First-principles data

r²SCAN, with polar phonons by Feynman's polaron run on LiZn2BO4 (space group Pmn21) finished: electron large-polaron effective mass = 0.540 m_e
r²SCAN+rVV10, with polar phonons by Feynman's polaron run on Y2Se2S (space group Cmcm) finished: electron large-polaron effective mass = 0.717 m_e, Fröhlich polaron mass for holes = 0.669 m_e
r²SCAN, with polar phonons by Feynman's polaron run on SiN (silicon mononitride) (space group Cmc21) finished: electron large-polaron effective mass = 0.760 m_e, Fröhlich polaron mass for holes = 0.711 m_e
r²SCAN+rVV10 run on Be2AlTe2Cl3 (space group C2) finished: electron large-polaron effective mass = 1.053 m_e, dimensionless Fröhlich parameter α (electrons) = 1.25, large electron polaron binding energy = 66.2 meV, mean longitudinal optical phonon energy ħω_LO = 52 meV, total (electronic + ionic) dielectric constant used for polaron modeling = 6.1
r²SCAN+rVV10, with polar phonons by Feynman's polaron run on defect chalcopyrite ZnGa2Se4 (space group I-4) finished: electron large-polaron effective mass = 0.177 m_e
r2SCAN meta-GGA run on BaRh2Ge4S6 (space group Pbca) finished: electron large-polaron effective mass = 0.614 m_e, Fröhlich polaron mass for holes = 0.753 m_e, dimensionless Fröhlich parameter α (electrons) = 0.69, large electron polaron binding energy = 19.4 meV, Fröhlich coupling constant for holes = 0.86, Fröhlich polaron binding energy for holes = 24.0 meV
r²SCAN, with polar phonons by Feynman's polaron run on NaSrP (space group P4/nmm) finished: electron large-polaron effective mass = 0.465 m_e, Fröhlich polaron mass for holes = 0.805 m_e
r2SCAN meta-GGA run on Ag2ZnGeS4 (space group I-42m) finished: electron large-polaron effective mass = 0.195 m_e, Fröhlich polaron mass for holes = 1.025 m_e, dimensionless Fröhlich parameter α (electrons) = 0.39, large electron polaron binding energy = 13.5 meV, Fröhlich coupling constant for holes = 0.83, Fröhlich polaron binding energy for holes = 28.7 meV
r²SCAN, with polar phonons by Feynman's polaron run on Ca2SiC2 (space group Ibam) finished: electron large-polaron effective mass = 0.316 m_e, Fröhlich polaron mass for holes = 0.322 m_e
r2SCAN meta-GGA run on Ba2BiNbO6 (space group R-3) finished: electron large-polaron effective mass = 0.880 m_e, dimensionless Fröhlich parameter α (electrons) = 2.06, large electron polaron binding energy = 145.5 meV, mean longitudinal optical phonon energy ħω_LO = 69 meV, ε_∞ (polaron model input) = 5.48
r²SCAN, with polar phonons by Feynman's polaron run on YBi2O4I (space group P4/mmm) finished: electron large-polaron effective mass = 0.289 m_e
r²SCAN, with polar phonons by Feynman's polaron run on LiZr2N3 (space group Immm) finished: electron large-polaron effective mass = 0.443 m_e